* PbCl2 in Fm-3m, No. 225: GGA-PBEsol (remark: doubtful) Grüneisen constant γ at 300 K 2.784
* NbVC in P3m1: GGA-PBEsol (remark: without LO-TO splitting) ω_max(Γ) 654 1/cm